| Formula | Space group | Method | Result |
|---|---|---|---|
| Sc2HfCu | P4/mmm | PET-OMat-S (machine-learned potential) | unit cell volume (4 atoms) 80.64 Å³ |
| ZnHg6Te7 | R3m, No. 160 | PET-OMAD-S (machine-learned potential) | volume of the unit cell (hexagonal axes) 1414 Å³; number of formula units Z 3; volume per atom 33.66 Å³ |